{"compound": "BeAg2SnS4", "space_group": "I-42m", "method": "MS1", "unit cell volume [Å³]": 341.0, "number of formula units Z": 2}
{"compound": "Pd3B", "space_group": "Imm2", "method": "r²SCAN", "unit cell volume (8 atoms) [Å³]": 104.8}
{"compound": "KAg3ZnC6N6", "space_group": "P312", "method": "r²SCAN", "remark": "doubtful: it relaxed to a cell whose proportions differ from the given one's by over 8%", "unit cell volume (Z = 1) [Å³]": 315.2, "volume per atom [Å³]": 18.54}
{"compound": "RbTl2NbSe4", "space_group": "I-42m", "method": "MACE-MPA-0 (machine-learned potential)", "unit cell volume [Å³]": 529.8, "number of atoms in the cell": 16}
{"compound": "cristobalite-type BPO4", "method": "GGA-PBEsol", "unit cell volume (Z = 2) [Å³]": 128.2}
{"compound": "Hf2Mo3", "space_group": "R-3m", "method": "MACE-MPA-0 (machine-learned potential)", "unit cell volume (hexagonal axes) [Å³]": 266.6, "number of atoms in the cell": 15}
{"compound": "KIn(TeO3)2", "space_group": "Pnma", "method": "BEEF-vdW", "unit cell volume [Å³]": 705.6, "number of formula units Z": 4, "volume per atom [Å³]": 17.64}
{"compound": "Ti3TaRu4", "space_group": "P4/mmm", "method": "GGA-PBEsol", "unit cell volume (Z = 1) [Å³]": 115.7}
{"compound": "BaBS3", "space_group": "P1", "method": "r²SCAN", "unit cell volume [Å³]": 257.8, "number of formula units Z": 2}
{"compound": "Ti2VOs3", "space_group": "P-3m1", "method": "r²SCAN", "unit cell volume [Å³]": 85.44, "number of atoms in the cell": 6}
{"compound": "CsScTe2", "space_group": "Ama2", "method": "r²SCAN", "unit cell volume (Z = 4) [Å³]": 805.7, "volume per atom [Å³]": 50.36}
{"compound": "TaNbSe8", "space_group": "P422", "method": "revPBE", "unit cell volume (10 atoms) [Å³]": 238.4}
{"compound": "SrO2", "space_group": "Immm", "method": "r²SCAN", "unit cell volume (Z = 2) [Å³]": 91.24}
{"compound": "PbZrO3", "space_group": "R-3c", "method": "r²SCAN", "unit cell volume (hexagonal axes, Z = 6) [Å³]": 425.4}
{"compound": "TiVW2", "space_group": "P2/m", "method": "GGA-PBE", "unit cell volume [Å³]": 124.0, "number of formula units Z": 2, "volume per atom [Å³]": 15.50}
{"compound": "α-SnO", "method": "DFT-LDA", "unit cell volume [Å³]": 66.63, "number of formula units Z": 2}
{"compound": "BaMgO2", "space_group": "P4/mmm", "method": "HISS", "unit cell volume (4 atoms) [Å³]": 65.68, "volume per atom [Å³]": 16.42}
{"compound": "ZrPt2O6", "space_group": "P-31m", "method": "PET-OMat-S (machine-learned potential)", "unit cell volume [Å³]": 106.2, "number of atoms in the cell": 9, "volume per atom [Å³]": 11.80}
{"compound": "Mn2Fe4AlSn5", "space_group": "Immm", "method": "r²SCAN", "unit cell volume (Z = 2) [Å³]": 432.6}
{"compound": "niggliite (PtSn)", "method": "vdW-DF-cx", "unit cell volume (Z = 2) [Å³]": 80.56}
{"compound": "PtPd3", "space_group": "P-6m2", "method": "SevenNet-0 (machine-learned potential)", "unit cell volume [Å³]": 62.10, "number of formula units Z": 1}
{"compound": "corundum (Al2O3)", "method": "vdW-DF2", "unit cell volume (hexagonal axes) [Å³]": 270.6, "number of formula units Z": 6, "volume per atom [Å³]": 9.020}
{"compound": "KGa6", "space_group": "Pm-3m", "method": "DFT-LDA", "unit cell volume (Z = 1) [Å³]": 209.5, "volume per atom [Å³]": 29.93}
{"compound": "InAlB2N4", "space_group": "Pm", "method": "PET-OMat-S (machine-learned potential)", "unit cell volume [Å³]": 83.77, "number of formula units Z": 1, "volume per atom [Å³]": 10.47}